## SrHfCO in R3m, no. 160
DFT-PBE results
unit-cell volume (hexagonal axes, Z = 3): 182.0 Å³

## TaW$_{2}$Ti in Imm2, no. 44
HSEsol results
unit-cell volume: 128.9 Å³
number of formula units Z: 2

## La$_{2}$CdIn in Fm$\bar{3}$m, no. 225
DFT-r2SCAN results
unit-cell volume: 493.8 Å³
number of atoms in the cell: 16

## L12 Zr$_{3}$Al
LAK results
unit-cell volume (4 atoms): 88.32 Å³

## RbYCuSe$_{3}$ in P2$_{1}$/m, no. 11
r²SCAN+rVV10 results
unit-cell volume: 339.5 Å³
number of atoms in the cell: 12

## Tl$_{3}$AsSe$_{2}$S in Cm, no. 8
DFT-PBE results
unit-cell volume: 435.8 Å³
number of atoms in the cell: 14
volume per atom: 31.13 Å³

## HfSe$_{2}$S in P2$_{1}$/m, no. 11
DFT-r2SCAN results
unit-cell volume: 185.5 Å³
number of atoms in the cell: 8

## Sr$_{2}$CaMgCu$_{4}$P$_{4}$ in C2/m, no. 12
DFT-r2SCAN results
unit-cell volume: 448.7 Å³
number of formula units Z: 2

## Hg$_{4}$SeTe$_{3}$ in P3m1, no. 156
MACE-MPA-0 (machine-learned potential) results
unit-cell volume: 284.4 Å³
number of formula units Z: 1
volume per atom: 35.55 Å³

## Ta6RuCo in Pm-3
PET-OMat-S (machine-learned potential) results
unit-cell volume: 134.8 Å³
number of formula units Z: 1
volume per atom: 16.85 Å³

## PdAg$_{2}$H$_{2}$ in P$\bar{3}$m1, no. 164
DFT-r2SCAN results
unit-cell volume: 55.95 Å³
number of formula units Z: 1

## GeWSe$_{4}$ in P2/m, no. 10
vdW-DF results
unit-cell volume: 156.1 Å³
number of atoms in the cell: 6

## Nb$_{2}$WMoCo$_{8}$ in P3m1, no. 156
DFT-PBEsol results
unit-cell volume: 143.0 Å³
number of formula units Z: 1

## NbS$_{2}$H in R3m, no. 160
SCAN+rVV10 results
unit-cell volume (hexagonal axes): 182.1 Å³
number of atoms in the cell: 12

## KBaF3 in R3c, #161
DFT-r2SCAN results
unit-cell volume (hexagonal axes, Z = 6): 654.3 Å³

## NbC$_{8}$ in P6/mmm, no. 191
DFT-PBEsol results
unit-cell volume: 81.54 Å³
number of atoms in the cell: 9
volume per atom: 9.060 Å³

## AgPN$_{2}$ in I$\bar{4}$2d, no. 122
BLYP results
unit-cell volume (16 atoms): 190.2 Å³
volume per atom: 11.89 Å³

## Ni2CuGa2 in P4/mbm
DFT-r2SCAN results
unit-cell volume (10 atoms): 124.2 Å³
volume per atom: 12.42 Å³

## CsAg$_{5}$Te$_{4}$ in P2/c, no. 13
DFT-r2SCAN results
unit-cell volume: 590.0 Å³
number of formula units Z: 2

## NaAuO$_{2}$ (sodium aurate) in Cmcm, no. 63
vdW-DF2 results
unit-cell volume: 253.7 Å³
number of atoms in the cell: 16
volume per atom: 15.86 Å³

## Ga$_{2}$Sb$_{2}$C$_{4}$N$_{2}$H$_{16}$Se$_{7}$ in C2/c, no. 15
r²SCAN+rVV10 results
unit-cell volume: 1942 Å³
number of atoms in the cell: 132

## BaPbGa$_{4}$O$_{8}$ in Pm, no. 6
DFT-PBEsol results
unit-cell volume (14 atoms): 216.5 Å³
volume per atom: 15.46 Å³

## β-Sn in I41/amd
PET-MAD-S 1.6 (machine-learned potential) results
unit-cell volume (4 atoms): 110.3 Å³

## CrB-type YSi in Cmcm
DFT-r2SCAN results
unit-cell volume: 173.9 Å³
number of atoms in the cell: 8
volume per atom: 21.73 Å³